DFT results

Within r2SCAN, Ti6IrSb (Pm-3) is found to have a cell volume V of 132.3 Å³ and a number of formula units Z of 1.
Within PBE, SbNb2VO10 (Pm) is found to have a unit-cell volume of 189.4 Å³ and a number of formula units Z of 1.
Within r2SCAN, rock-salt TiC (Fm-3m) is found to have a unit cell volume (8 atoms) of 81.25 Å³.
Ta3Al2Si4 (C2) was studied in PET-MAD-S 1.6 (machine-learned potential), where its cell volume V equals 267.3 Å³ and its number of atoms in the cell equals 18.
antiperovskite Cu4N was studied in r2SCAN, where its unit cell volume (Z = 1) equals 56.03 Å³ and its volume per atom equals 11.21 Å³.
Within LDA, ScBN2 (P-6m2) is found to have a conventional cell volume (Z = 1) of 41.55 Å³.
Sb2AsP9 (P1) was studied in rev-vdW-DF2, where its unit cell volume (Z = 1) equals 242.6 Å³.
V4FeS4 (I4/m) was studied in PBEsol, where its cell volume equals 240.9 Å³ and its number of formula units Z equals 2.
Within r2SCAN0, CuMg15Si8O32 (C2/m) is found to have a cell volume (Z = 2) of 1029 Å³.
Hg4S3Se (P3m1) was studied in Stillinger-Weber (force field), where its unit cell volume equals 206.6 Å³ and its number of formula units Z equals 1.
Within r2SCAN, rocksalt CoH is found to have a volume of the conventional unit cell (Z = 4) of 50.07 Å³.
Within PET-OMat-S (machine-learned potential), MgCu2SnTe4 (I-42m) is found to have a unit cell volume of 490.9 Å³ and a number of atoms in the cell of 16.
CaRh2Ge2 (I4/mmm) was studied in r2SCAN, where its volume of the conventional unit cell (10 atoms) equals 178.8 Å³.
Within PBEsol, Pd7Sn3 (C2/m) is found to have a unit cell volume (20 atoms) of 322.6 Å³.
TiMn2O6 (P-31m) was studied in PBEsol (remark: not the ground state), where its unit cell volume equals 84.35 Å³, its number of atoms in the cell equals 9 and its volume per atom equals 9.372 Å³.
In2NP (Pmn2_1) was studied in PBEsol, where its unit-cell volume (Z = 2) equals 158.7 Å³.
Within PET-OMat-S (machine-learned potential), CaLaPdAg (Pm) is found to have a volume of the unit cell of 105.9 Å³, a number of atoms in the cell of 4 and a volume per atom of 26.48 Å³.
RhBe4Ge (F-43m) was studied in r2SCAN, where its volume of the unit cell (24 atoms) equals 235.7 Å³.
Within rev-vdW-DF2, SbTeI (P21/c) is found to have a cell volume (Z = 4) of 470.8 Å³ and a volume per atom of 39.24 Å³.
Within r2SCAN, SrAuSn2Si (I4mm) is found to have a unit cell volume of 245.5 Å³ and a number of formula units Z of 2.
Within PET-OMAD-S (machine-learned potential), Pd4Au (Fmmm) is found to have a cell volume (Z = 4) of 300.0 Å³.
Within LDA, Hf2MoTiO8 (Pmm2) is found to have a cell volume of 119.7 Å³, a number of formula units Z of 1 and a volume per atom of 9.978 Å³.
Ca3Ga3As4 (P2/m) was studied in r2SCAN, where its cell volume V equals 953.6 Å³ and its number of formula units Z equals 4.
LuTe3 (P2_1) was studied in r2SCAN+rVV10, where its cell volume V (Z = 6) equals 800.6 Å³ and its volume per atom equals 33.36 Å³.